According to r2SCAN with HSE06's shift, melt-quenched amorphous (SiO$_{2}$)$_{0.74}$(Al$_{2}$O$_{3}$)$_{0.156}$(TiO$_{2}$)$_{0.104}$ (remark: a learned potential made the glass) has a theoretical Tauc bandgap E$_{g}$ of 4.695 eV and a n (λ = 633 nm) of 1.559.

At the HSEsol level, HfZn3AlGa2 [C2/m] shows a bulk modulus of 90 GPa.

According to r2SCAN+U+rVV10, alpha-VO(SO4) [P4/n] (at 300 K) has a 50% thermal conductivity accumulation frequency of 98 cm^-1 and a 90% thermal conductivity accumulation frequency of 228 cm^-1.

At the r²SCAN level, RhPtP [Pcca] shows an ε$_{2}$^inter(3 eV) of 9.8 and an ε$_{2}$^inter(5 eV) of 11.

At the r2SCAN+rVV10 level, Y8PtAs3Te4 [R-3m] shows an avg. Bader charge (Y) of 1.75 e, an avg. Bader charge (Pt) of -2.47 e, an avg. Bader charge (As) of -1.95 e and an avg. Bader charge (Te) of -1.42 e.

At the r²SCAN level, the (001) surface of LaY15O24 [C2] (ending in YO3 over 2 Y, from the bulk band edges) shows a surface ionization potential (IP) of 5.23 eV.

At the r2SCAN with HSE06 band edges level, K on Ba's site in BaAlNbO5 [C2/c] (remark: further charges may be stable) shows an emission linewidth at 300 K for electron capture by the 0 charge state of 0.74 eV.

According to r²SCAN, ThCr2Si2-type BaPd$_{2}$As$_{2}$ has a Ba 5d PDOS at E$_{F}$ (states/eV/Ba atom) of 0.34, a Pd 4d PDOS at E$_{F}$ (states/eV/Pd atom) of 0.36, an As 4s PDOS at E$_{F}$ (states/eV/As atom) of 0.040 and an As 4p PDOS at E$_{F}$ (states/eV/As atom) of 0.43.

According to r2SCAN+rVV10, C$_{8}$H$_{14}$N$_{4}$O$_{4}$S$_{2}$Zn [C2/c] has a b-axis hole mass m$_{h}$,b of 3.8 m_e, a hole band mass in a direction inclined at 4° to [001] of 6.6 m_e and a hole effective mass at 4° from the normal to the bc plane of 15 m_e.

According to r²SCAN, the (11-20) surface of Pd3Se8 [R-3] has a surface energy σ of 0.38 J/m².

According to r2SCAN+U, CeVF6 [C2/m] has a depth of the opposite-spin VBM below the overall VBM of 4.47 eV and an onset of opposite-spin states above the bottom of the conduction band of 1.23 eV.

According to r2SCAN shifted to the HSE06 gap, Ca$_{3}$AsN [Pnma] has a refractive index n$_{a}$ at 589 nm of 2.99, a n (E ∥ b, λ = 589 nm) of 2.98 and a refractive index n$_{c}$ at 589 nm of 2.98.